Calculated properties

DFT-r2SCAN run on BaTbNpO6 (P-31c) (remark: 4f levels left out) finished: calculated band gap = 1.52 eV